First-principles data

* β-HfNBr, electrons in the conduction band: r2SCAN+SOC Seebeck coefficient at 900 K and a carrier concentration of 1e+18 cm⁻³ -687 μV K⁻¹, Seebeck coefficient at 900 K and a carrier concentration of 1e+19 cm⁻³ -489 μV K⁻¹, Seebeck coefficient at 900 K and a carrier concentration of 1e+20 cm⁻³ -290 μV K⁻¹, Seebeck coefficient at 900 K and a carrier concentration of 1e+21 cm⁻³ -98 μV K⁻¹